Computed values

crystal & symmetry & measured & theory & remark & result \\
\hline
barium platinum tin antimonide (Ba2Pt4SnSb3) & P-4m2 & - & r²SCAN & - & formation energy relative to the convex hull 11 meV/atom; E_coh per atom 4.66 eV atom⁻¹; total density of states (TDOS) at EF 0.47 per eV per atom; γ_band 11.2 mJ/(mol K²); ρ_calc 10.54 g/cm^3; formation energy per atom including spin-orbit coupling -0.856 eV atom⁻¹ \\
ScTaFeRu & F-43m & - & r²SCAN & - & formation energy relative to the convex hull 89 meV/atom; E_coh per atom 6.05 eV atom⁻¹; total density of states (TDOS) at EF 0.25 per eV per atom; γ_band 2.40 mJ/(mol K²); ρ_calc 10.48 g/cm^3; formation energy per atom including spin-orbit coupling -0.320 eV atom⁻¹ \\
YScNi2Si4 & Amm2 & - & r²SCAN & - & formation energy relative to the convex hull 12 meV/atom; E_coh per atom 5.33 eV atom⁻¹; total density of states (TDOS) at EF 0.35 per eV per atom; γ_band 6.56 mJ/(mol K²); ρ_calc 4.88 g/cm^3 \\
V4WRu3 & Pmmm & - & r²SCAN & - & formation energy relative to the convex hull 20 meV/atom; E_coh per atom 5.98 eV atom⁻¹; total density of states (TDOS) at EF 0.92 per eV per atom; γ_band 17.28 mJ/(mol K²); ρ_calc 10.52 g/cm^3; formation energy per atom including spin-orbit coupling -0.282 eV atom⁻¹ \\
NbRhGa intermetallic & P-6m2 & - & r²SCAN & - & formation energy relative to the convex hull 54 meV/atom; E_coh per atom 5.48 eV atom⁻¹; total density of states (TDOS) at EF 0.41 per eV per atom; γ_band 2.91 mJ/(mol K²); ρ_calc 9.63 g/cm^3 \\
Ni3Cu & C2/m & - & r²SCAN & - & formation energy relative to the convex hull 38 meV/atom; E_coh per atom 4.43 eV atom⁻¹; total density of states (TDOS) at EF 0.89 per eV per atom; γ_band 8.36 mJ/(mol K²); ρ_calc 9.28 g/cm^3 \\
Sn2Se2S & Immm & - & r²SCAN+rVV10 & - & formation energy relative to the convex hull 90 meV/atom; E_coh per atom 3.47 eV atom⁻¹; total density of states (TDOS) at EF 0.34 per eV per atom; γ_band 4.00 mJ/(mol K²); ρ_calc 5.56 g/cm^3; formation energy per atom including spin-orbit coupling -0.384 eV atom⁻¹ \\
holmium platinum germanide (HoPtGe2) & Immm & - & r²SCAN & 4f levels left out & formation energy relative to the convex hull 10 meV/atom; total density of states (TDOS) at EF 0.26 per eV per atom; γ_band 2.48 mJ/(mol K²); ρ_calc 10.99 g/cm^3; formation energy per atom including spin-orbit coupling -0.910 eV atom⁻¹ \\
PdAu2Zn8 intermetallic & Imm2 & - & r²SCAN & - & formation energy relative to the convex hull 54 meV/atom; E_coh per atom 2.27 eV atom⁻¹; total density of states (TDOS) at EF 0.25 per eV per atom; γ_band 6.5 mJ/(mol K²); ρ_calc 10.17 g/cm^3; formation energy per atom including spin-orbit coupling -0.209 eV atom⁻¹ \\
Ti4AsSe5 & C2/m & - & r²SCAN & - & formation energy relative to the convex hull 72 meV/atom; E_coh per atom 4.64 eV atom⁻¹; total density of states (TDOS) at EF 0.56 per eV per atom; γ_band 13.2 mJ/(mol K²); ρ_calc 5.37 g/cm^3 \\
Ca12Cu5In intermetallic & Immm & - & r²SCAN & - & formation energy relative to the convex hull 44 meV/atom; E_coh per atom 2.71 eV atom⁻¹; total density of states (TDOS) at EF 0.70 per eV per atom; γ_band 29.5 mJ/(mol K²); ρ_calc 2.88 g/cm^3 \\
UNi2As2 & P4/nmm & - & r²SCAN & - & formation energy relative to the convex hull 24 meV/atom; E_coh per atom 4.78 eV atom⁻¹; total density of states (TDOS) at EF 0.52 per eV per atom; γ_band 6.15 mJ/(mol K²); ρ_calc 10.38 g/cm^3; formation energy per atom including spin-orbit coupling -0.666 eV atom⁻¹ \\
Ba2PdPtSn4 intermetallic & Amm2 & - & r²SCAN & - & formation energy relative to the convex hull 2 meV/atom; E_coh per atom 4.14 eV atom⁻¹; total density of states (TDOS) at EF 0.35 per eV per atom; γ_band 6.64 mJ/(mol K²); ρ_calc 7.88 g/cm^3; formation energy per atom including spin-orbit coupling -0.773 eV atom⁻¹ \\
ZrPt6Sn intermetallic & P4/mmm & - & r²SCAN & - & formation energy relative to the convex hull 0.0 meV/atom; E_coh per atom 6.14 eV atom⁻¹; total density of states (TDOS) at EF 0.23 per eV per atom; γ_band 4.24 mJ/(mol K²); ρ_calc 17.57 g/cm^3; formation energy per atom including spin-orbit coupling -0.725 eV atom⁻¹ \\
PdPtCuGa intermetallic & F-43m & - & r²SCAN & - & formation energy relative to the convex hull 24 meV/atom; E_coh per atom 4.63 eV atom⁻¹; total density of states (TDOS) at EF 0.40 per eV per atom; γ_band 3.76 mJ/(mol K²); ρ_calc 13.07 g/cm^3; formation energy per atom including spin-orbit coupling -0.480 eV atom⁻¹ \\
Ti2MoAl & P4/mmm & - & r²SCAN & - & formation energy relative to the convex hull 0.0 meV/atom; E_coh per atom 5.01 eV atom⁻¹; total density of states (TDOS) at EF 0.58 per eV per atom; γ_band 5.48 mJ/(mol K²); ρ_calc 5.66 g/cm^3 \\
La4PdAu3 intermetallic & Pmm2 & - & r²SCAN & - & formation energy relative to the convex hull 4 meV/atom; E_coh per atom 4.64 eV atom⁻¹; total density of states (TDOS) at EF 0.81 per eV per atom; γ_band 15.28 mJ/(mol K²); ρ_calc 9.56 g/cm^3; formation energy per atom including spin-orbit coupling -0.905 eV atom⁻¹ \\
La6CuIn3 intermetallic & Pnnm & - & r²SCAN & - & formation energy relative to the convex hull 74 meV/atom; E_coh per atom 3.86 eV atom⁻¹; total density of states (TDOS) at EF 0.60 per eV per atom; γ_band 14.2 mJ/(mol K²); ρ_calc 6.52 g/cm^3 \\
Cr2Rh9Ir & P4/mmm & - & r²SCAN & - & formation energy relative to the convex hull 11 meV/atom; E_coh per atom 5.36 eV atom⁻¹; total density of states (TDOS) at EF 0.93 per eV per atom; γ_band 26.3 mJ/(mol K²); ρ_calc 12.38 g/cm^3; formation energy per atom including spin-orbit coupling -0.105 eV atom⁻¹ \\
Ca2YGa8 intermetallic & Immm & - & r²SCAN & - & formation energy relative to the convex hull 4 meV/atom; E_coh per atom 3.38 eV atom⁻¹; total density of states (TDOS) at EF 0.30 per eV per atom; γ_band 7.7 mJ/(mol K²); ρ_calc 5.30 g/cm^3 \\
LaIr2In7 intermetallic & I4/mmm & - & r²SCAN & - & formation energy relative to the convex hull 30 meV/atom; E_coh per atom 3.92 eV atom⁻¹; total density of states (TDOS) at EF 0.52 per eV per atom; γ_band 12.2 mJ/(mol K²); ρ_calc 9.37 g/cm^3; formation energy per atom including spin-orbit coupling -0.427 eV atom⁻¹ \\
WC-type molybdenum mononitride (MoN) & - & MoN (hexagonal): density = 9.18 g/cm³ (theoretical (full) density) & r²SCAN & - & formation energy relative to the convex hull 140 meV/atom; E_coh per atom 5.62 eV atom⁻¹; total density of states (TDOS) at EF 0.53 per eV per atom; γ_band 2.48 mJ/(mol K²); ρ_calc 9.06 g/cm^3 \\
MgPd2Ga2 intermetallic & C2/c & - & r²SCAN & - & formation energy relative to the convex hull 28 meV/atom; E_coh per atom 3.71 eV atom⁻¹; total density of states (TDOS) at EF 0.24 per eV per atom; γ_band 2.85 mJ/(mol K²); ρ_calc 7.81 g/cm^3 \\
MnPt2Cu intermetallic & I4/mmm & - & r²SCAN & - & formation energy relative to the convex hull 0.0 meV/atom; E_coh per atom 5.11 eV atom⁻¹; total density of states (TDOS) at EF 0.38 per eV per atom; γ_band 3.60 mJ/(mol K²); ρ_calc 15 g/cm^3; formation energy per atom including spin-orbit coupling -0.468 eV atom⁻¹ \\